DFT results

Task: estimate the EAM (force field) result for FeNiPt2 in P4/mmm, #123.
Answer: unit-cell volume 50.82 Å³ and number of formula units Z 1

Task: estimate the rev-vdW-DF2 result for Cd2N2Sr in P-3m1, #164.
Answer: unit cell volume 84.63 Å³ and number of atoms in the cell 5

Q: What does r2SCAN give for AlEuN3Si in P21, #4?
A: The volume of the unit cell is 145.4 Å³, the number of atoms in the cell is 12 and the volume per atom is 12.12 Å³.

Task: estimate the PBEsol result for Sc2SeTe in R-3m.
Answer: unit cell volume (hexagonal axes) 263.6 Å³, number of formula units Z 3 and volume per atom 21.97 Å³

Task: estimate the r2SCAN result for SiGe5Sb8 in Cc.
Answer: cell volume V 1753 Å³ and number of atoms in the cell 56

Q: What does r2SCAN give for As2BaNb in R-3m, #166?
A: The volume of the conventional unit cell (hexagonal axes, 12 atoms) is 296.4 Å³.

Task: estimate the r2SCAN+rVV10 result for BaCaNi in P21/m.
Answer: cell volume V (Z = 2) 206.9 Å³

Task: estimate the r2SCAN result for Al2HfTa in Cmmm, #65.
Answer: unit cell volume 139.7 Å³ and number of formula units Z 2

Task: estimate the r2SCAN result for Zr5TiZn3 in P63/mcm.
Answer: unit-cell volume (18 atoms) 352.3 Å³

Q: What does r2SCAN give for perovskite O3TiY?
A: The volume of the conventional unit cell (20 atoms) is 230.0 Å³.

Q: What does r2SCAN0 give for Ca6HfO8 in Fm-3m, #225?
A: The cell volume V is 857.4 Å³ and the number of formula units Z is 4.

Q: What does MACE-MPA-0 (machine-learned potential) give for Ge2LaPd in Cmcm, #63?
A: The volume of the unit cell (16 atoms) is 344.4 Å³ and the volume per atom is 21.52 Å³.

Task: estimate the r2SCAN+U result for Cl6Co4O in F-43m, #216.
Answer: volume of the unit cell (44 atoms) 1025 Å³

Task: estimate the r2SCAN+rVV10 result for AsBrNiZn in I4/mmm, #139.
Answer: cell volume (16 atoms) 358.1 Å³

Q: What does r2SCAN give for MoN in Cmcm, #63?
A: The unit cell volume (16 atoms) is 159.8 Å³ and the volume per atom is 9.988 Å³.

Q: What does PBEsol give for ordered Hf0.5Zr0.5SiO4 in Pmm2, #25?
A: The unit cell volume (12 atoms) is 114.2 Å³ and the volume per atom is 9.520 Å³.

Task: estimate the PET-MAD-S 1.6 (machine-learned potential) result for N6Nb5Ti in R32, #155.
Answer: unit cell volume (hexagonal axes) 377.8 Å³ and number of atoms in the cell 36

Q: What does HSE06 give for Al2GaLa2Si3 in Pm, #6?
A: The volume of the unit cell is 165.6 Å³ and the number of atoms in the cell is 8.

Task: estimate the PBE+D3(BJ) result for Al2BrP in Cm, #8.
Answer: unit cell volume (24 atoms) 621.5 Å³ and volume per atom 25.89 Å³

Task: estimate the r2SCAN result for Cu3S3Sc in P-31c, #163.
Answer: unit-cell volume 454.7 Å³ and number of atoms in the cell 28

Task: estimate the PBEsol result for Al4Ba in Fmmm, #69.
Answer: unit cell volume (20 atoms) 458.8 Å³

Q: What does r2SCAN give for Sb2SrTe4 in Pnma, #62?
A: The unit-cell volume (28 atoms) is 975.0 Å³.

Task: estimate the r2SCAN result for Hf2RuSi2 in P4/mbm, #127.
Answer: conventional cell volume (10 atoms) 161.7 Å³ and volume per atom 16.17 Å³

Q: What does MACE-MPA-0 (machine-learned potential) give for Al2As3In in Cmc21, #36?
A: The unit-cell volume (Z = 4) is 607.1 Å³.

Task: estimate the PBEsol result for CdMgS2 in Pmmn, #59.
Answer: unit-cell volume 149.0 Å³ and number of formula units Z 2

Task: estimate the r2SCAN result for TaPd2Au2 in C2/m.
Answer: unit cell volume (Z = 2) 160.8 Å³

Task: estimate the r2SCAN result for Nb2NiO6 in P-421m, #113.
Answer: unit cell volume (18 atoms) 204.0 Å³

Q: What does PBEsol give for NaBeP in P63/mmc?
A: The volume of the conventional unit cell (Z = 2) is 101.3 Å³ and the volume per atom is 16.88 Å³.

Task: estimate the LDA result for ZrZn in P4/mmm.
Answer: unit cell volume 34.65 Å³, number of formula units Z 1 and volume per atom 17.32 Å³

Task: estimate the r2SCAN result for CaUCoSi6 in P4mm.
Answer: volume of the conventional unit cell 149.4 Å³ and number of formula units Z 1

Task: estimate the r2SCAN+rVV10 result for RePOCl8 in Pnma.
Answer: unit cell volume 1085 Å³ and number of formula units Z 4

Task: estimate the PBEsol result for GeHfO8Zr2 in C2/m, #12.
Answer: cell volume V 283.2 Å³ and number of formula units Z 2